According to r2SCAN+rVV10, the (210) face of TiVP (Pnma, no. 62) has a workfunction of 4.28 eV. At the HSE06 level, Cr6AgSe8 (R-3, no. 148) shows a heat of formation of -0.02 eV/atom. At the r2SCAN+rVV10 level, CsNaSe3 (Cmc21) shows a Bader volume averaged over Cs sites of 36.2 Å³, a Bader volume averaged over Na sites of 10.7 Å³ and a Bader volume averaged over Se sites of 36.2 Å³. According to r²SCAN, a neutral Sn vacancy in ZrRhSn (P-62c, no. 190) (Sn-rich chemical potentials) (remark: ends as Rh on Sn's site beside a vacancy of Rh) has an unrelaxed defect formation energy of 3.19 eV and a change in net magnetic moment of 0.0 μB. At the r2SCAN+rVV10 level, FrBr2 (I4/mmm, no. 139) shows a distance to the convex hull of 30 meV/atom, a ρ of 4.77 g cm⁻³ and a formation energy per atom including spin-orbit coupling of -1.344 eV/atom. At the r2SCAN+U+rVV10 level, TlAgFe2Br8 (C2/m, no. 12) shows a distance to the convex hull of 40 meV/atom, a ρ of 4.58 g cm⁻³ and a formation energy per atom including spin-orbit coupling of -0.628 eV/atom. According to r2SCAN+rVV10, C12H10Cl2CsN2O4 (P-1, no. 2) has a 2p orbital population per N atom (occupied states) of 3.5, a DOS-weighted average of E − E_VBM over occupied N 2p states of -4.03 eV, a 1s orbital population per H atom (occupied states) of 0.6, a DOS-weighted average of E − E_VBM over occupied H 1s states of -5.50 eV, a 3p orbital population per Cl atom (occupied states) of 5.0 and a DOS-weighted average of E − E_VBM over occupied Cl 3p states of -4.06 eV. According to r2SCAN+D3(BJ)-ATM, MgSiS3 (R-3, no. 148) has a lowest zone-centre optic mode frequency (negative when imaginary) of 161.6 cm⁻¹, a direction-averaged optical dielectric constant of 6.498, a n_avg (long-wavelength limit, mean over directions) of 2.549 and a refractive index difference n_e − n_o of -0.108. According to r2SCAN+rVV10, the (001) face of AgCuZnSnTe4 (I-4, no. 82) (AgCu termination above 2 Te and, on the other side, 2 Te termination above ZnSn) has an average surface energy of the two slab faces of 0.58 J/m^2 and a mean tensile surface stress averaged over in-plane directions of 0.4 N/m. According to r²SCAN, La2AgAl7 (P-4m2, no. 115) has a L* (CIELAB colour) of 83, an a* of 1, a CIELAB b* of 3 and a C* of 3. At the PBEsol level, La3Y2Au3 (Immm) shows a Debye temperature Θ_D from the average sound velocity of 166.8 K. At the r2SCAN+rVV10 level, TlICl (I4/mmm, no. 139) shows a Bader volume averaged over Tl sites of 30.7 Å³, a Bader volume averaged over I sites of 45.0 Å³ and a Bader volume averaged over Cl sites of 28.9 Å³. According to r2SCAN+rVV10, Fr2PbTe2 (Ibam, no. 72) has a calculated smallest direct gap of 1.85 eV, a calculated E_g^SOC of 1.51 eV and a calculated smallest direct gap including spin–orbit coupling (SOC) of 1.54 eV. According to r2SCAN+rVV10, amorphous In-Mg-Al-O (cation ratio In:Mg:Al = 68:18:14) (remark: a learned potential made the glass) has an average Born effective charge of Al of 2.75 e, an average Born effective charge of In of 3.17 e, an average Born effective charge of Mg of 2.06 e and an average Born effective charge of O of -2.06 e. According to r²SCAN, Ca3Cu2Ag4 (C2/m, no. 12) has a L* (CIELAB colour) of 88, an a* of -4, a CIELAB b* of 7 and a C* of 8. At the r2SCAN+U level, Mn2Fe(PO4)3 (C2/c, no. 15) (calculated at 300 K) shows a lattice thermal conductivity of 1.6 W/(m·K), an isotopically pure lattice thermal conductivity of 1.6 W/(m·K), a κ_ph with boundary scattering for 100 nm grains of 1.5 W/(m·K), a phonon thermal diffusivity of 0.69 mm²/s and a volumetric heat capacity at constant volume of 2.31 MJ/(m³ K).